DFT results

Q: What does PBEsol, with HSE06's band energies give for CuAu-ordered Ga0.5Al0.5As (carriers: both)?
A: The acoustic phonons' share of the electrons' resistance, to the nearest 5% is 15 %, the electrons' density-of-states mass on HSE06's bands is 0.29 mₑ, the hole mobility from full matrix elements, along the best axis is 260 cm²/(V s), the hole mobility in the basal plane, where the crystal is tetragonal, trigonal or hexagonal is 260 cm²/(V s), the hole mobility along c, where the crystal is tetragonal, trigonal or hexagonal is 250 cm²/(V s) and the weighted hole mobility, the mobility times the density-of-states mass to the power 3/2 is 120 cm²/(V s).

Q: What does PBEsol, with HSE06's band energies give for orthorhombic perovskite NdInO3?
A: The acoustic phonons' share of the electrons' resistance, to the nearest 5% is 0.00 %, the momentum relaxation time of electrons is 20 fs, the electron mobility from full matrix elements, along the best axis is 100 cm²/(V s), the size of the Seebeck coefficient with 10¹⁸ electrons per cm³, by that model is 320 μV/K, the electrons' density-of-states mass on HSE06's bands is 0.39 mₑ and the weighted electron mobility, the mobility times the density-of-states mass to the power 3/2 is 22 cm²/(V s).